Calculated properties

r2SCAN run on ZnSr4 (space group I4/mmm) finished: M_tot per f.u. = 0.00 Bohr magnetons
r2SCAN run on GdBi(PO4)2 (space group I-4m2) (remark: the magnetic order is undecided) finished: net moment per formula unit = 7.00 μB
r2SCAN run on MoTiHg3O2F8 (space group P21) finished: total magnetic moment = 0.00 μB/formula unit
r2SCAN+rVV10 run on BeMgTe2 (space group P63mc) finished: M_tot per f.u. = 0.00 Bohr magnetons
LDA run on IrV2Te6 (space group C2/m) (remark: other calculations of this phase find no net moment) finished: magnetic moment per formula unit = 2.97 μB
PBE run on RhCoAl2 (space group P4/mmm) finished: total magnetic moment = 0.26 μB/formula unit
r2SCAN run on AlInTi4N2 (space group Pmma) finished: total magnetic moment = 0.00 μB per formula unit
r2SCAN run on MoLuB4 (space group Cmmm) finished: net magnetisation = 0.00 μB per formula unit
r2SCAN run on GaPtSi2 (space group P-1) finished: magnetic moment = 0.00 μB per formula unit
r2SCAN+U run on Fe9O10 (space group P-1) finished: total spin moment = 6.00 μB per formula unit
HISS run on CaCe2ZrO6 (space group R-3) (remark: another spin order may be lower) finished: magnetic moment = 2.0 μB per formula unit
HSE06 run on Ag4Co3Sr2 (space group Fmmm) (remark: not the ground state) finished: net magnetic moment = 5.11 μB per formula unit
r2SCAN run on Pd2CoZr (space group Pm) (remark: the magnetic order is undecided) finished: total magnetic moment = 1.33 μB per formula unit
r2SCAN run on Ir4Sn5 (space group P-4c2) finished: magnetic moment per formula unit = 0.00 μB
r2SCAN+D4 run on As4Te6 (space group I-4) finished: total spin moment = 0.00 μB per formula unit
PBE+U run on Mn4GdB4 (space group P42/nmc) (remark: another spin order may be lower) finished: net moment = 1.83 μB/formula unit